Calculated properties

ErAs contact on Si(110)
functional: r²SCAN with HSE06 band edges
remark: this method failed its lab check; 4f levels left out
n-type SBH: 0.44 eV
p-type SBH: 0.68 eV

Zn₂HgRb₂Cl₆ (space group P1̄)
functional: r²SCAN+rVV10
principal EFG component Vzz at the Rb site: 1.45 ×10²¹ V/m²
(Vxx − Vyy)/Vzz at the Rb site: 0.98
Rb quadrupolar coupling constant CQ (absolute value): 4.67 MHz
highest nuclear quadrupole resonance frequency of rubidium: 2.69 MHz
principal EFG component Vzz at the Zn site: -6.61 ×10²¹ V/m²
(Vxx − Vyy)/Vzz at the Zn site: 0.77

amorphous Fe69Zr19Sc12
functional: r2SCAN
remark: a learned potential made the glass
harmonic lattice specific heat CV at 100 K: 0.249 J/g·K
harmonic lattice specific heat CV at 150 K: 0.320 J/g·K
harmonic lattice specific heat CV at 200 K: 0.354 J/g·K
harmonic lattice specific heat CV at 250 K: 0.371 J/g·K
harmonic lattice specific heat CV at room temperature: 0.382 J/g·K
harmonic lattice specific heat CV at 400 K: 0.393 J/g·K

SrAuAl4Ge2 (space group R-3m)
functional: r2SCAN
Re εr at 633 nm wavelength: 13
imaginary part of the relative permittivity at 633 nm: 11

GaNiPtSc (space group P6₃mc), (101̄0) surface, t_film = 10.8 Å
functional: r2SCAN
average nearest-neighbor distance: 2.512 Å
extent of the slab's atomic coordinates along the surface normal: 9.407 Å
minimum distance between any two atoms: 2.382 Å

LiAg4Au4 (space group I4/mmm)
functional: r2SCAN
volume: 17 Å3/atom

MnRh3Zn4 (space group P4/mmm)
functional: r2SCAN
bare plasma frequency ωpl: 4.78 eV
root-mean-square Fermi velocity: 5.81 ×10⁵ m/s
interconnect figure of merit ρλ: 13.4 ×10⁻¹⁶ Ω m²
minimum plasma frequency: 3.56 eV
maximum plasma frequency: 5.29 eV
best-axis ρλ: 10.8 ×10⁻¹⁶ Ω m²

ZnCu₃W₂ (space group P4/mmm), in the unit cell of W₂Ir₃Zn
functional: MVS
density of electronic states g(E) within roughly 0.2 eV on either side of the Fermi level: 0.403 states/eV per atom

I4/mcm Fe2B(101) on P21/c Ba3P14(010)
functional: r²SCAN+rVV10
shortest interatomic distance across the interface: 1.98 Å
interfacial dipole shift: -0.03 eV

MgGeBi2 (space group I-42d)
functional: r2SCAN
calculated density: 6.214 g/cm^3
average nearest-neighbor distance: 2.785 Å
a: 6.618 Å
cell length c: 12.57 Å
average distance from the Bi site to its 4 nearest neighbors: 2.820 Å

rock-salt PbTe (space group Fm-3m)
functional: r²SCAN+rVV10 shifted to the HSE06 gap
RI (long-wavelength limit): 4.70
ε∞: 22.1
refractive index n (λ = 589 nm): 8.18
direct absorption onset at α = 1 μm⁻¹: 1.37 eV
theoretical absorption onset energy minus bandgap: 0.22 eV
direct absorption onset at α = 10 μm⁻¹: 1.66 eV
experimental value: refractive index 5.63 (long-wavelength electronic limit), electronic permittivity 32 (rock salt, 298 K)

zinc-blende gallium(III) arsenide
functional: r2SCAN
max. longitudinal piezo coefficient e: 0.28 C m⁻²
maximum longitudinal piezoelectric coefficient d33*: 2.3 pC/N
largest shear component of the piezoelectric strain tensor: 4.0 pC/N
magnitude of dh: 0.0 pC/N
piezoelectric voltage constant g33 maximized over crystal orientation: 19.0 mV m/N
max. coupling kt²: 0.4 %

VIn₂LiCl₅ (space group Cmc2₁)
functional: HSE06
theoretical minimum direct energy gap: 2.23 eV

La6PdCl11 (space group C2/m)
functional: r²SCAN+rVV10
heat of formation: -2.4 eV per atom

Sr2V2O5 (space group Ama2)
functional: r²SCAN+U
altermagnetic (AM) stabilisation energy ΔE = min(E_non-AM) − min(EAM): 0.0 meV per magnetic atom

rock-salt titanium monocarbide (space group Fm3̄m)
functional: r2SCAN
energy of the highest-frequency phonon mode: 92 meV

In0.375Al0.125Ga0.5Sb/Al0.8125Ga0.1875Sb on In0.1875Ga0.8125Sb(001)
functional: HSE06 + SOC
ΔEc (second layer relative to the first layer): 0.498 eV
ΔEv (first layer relative to the second layer): 0.371 eV
theoretical band gap of the first layer: 0.519 eV
theoretical band gap of the second layer: 1.39 eV

SnK₂As₂S₆ (space group P3̄)
functional: r²SCAN+rVV10
energy above the ground-state hull: 0.0 meV per atom
cohesion energy: 3.46 eV per atom
calculated density: 3.23 g/cm^3
energy of formation including the spin-orbit interaction: -0.741 eV per atom
experimental value: SnK2As2S6 (phase not stated): density 3.18 g/cm³ (calculated from X-ray cell)

chalcopyrite magnesium silicon phosphide (space group I4̄2d)
functional: r²SCAN + SOC
Sa (undoped, 900 K): -462 μV K⁻¹
Seebeck tensor component Scc at 900 K without doping: -473 μV K⁻¹

Pt₂Ni₄Co₃ (space group C2/m)
functional: r2SCAN
N(EF): 0.86 per eV per atom

Sn₂Zn₂SbP₃ (space group C2), at 600 kelvin
functional: r²SCAN+rVV10
third-order force as a percentage of the second-order force for classical thermal displacements: 25
four-phonon percentage of the total scattering rate of heat-carrying phonons: 25
coherence contribution to lattice thermal conductivity in percent: 1

Rh₄Ni₃Si (space group I4/mmm)
functional: r2SCAN
reflectance at 450 nm: 62 %
reflectance at 550 nm: 61 %
reflectance at 633 nm: 64 %
reflectance at 650 nm: 64 %

KNOF₂ (space group Pnma), electrons as charge carriers
functional: HSE06 + SOC
remark: The electrons are so heavy that they may hop rather than move in bands, which the calculation assumes
Seebeck coefficient α for a doping density of 1e+18/cm³ at 900 K: -841 μV K⁻¹
Seebeck coefficient α for a doping density of 1e+19/cm³ at 900 K: -642 μV K⁻¹
Seebeck coefficient α for a doping density of 1e+20/cm³ at 900 K: -444 μV K⁻¹
Seebeck coefficient α for a doping density of 1e+21/cm³ at 900 K: -245 μV K⁻¹

PdY₂SrO₅ (space group P4/mbm)
functional: r2SCAN
electron effective mass: 4.40 m_e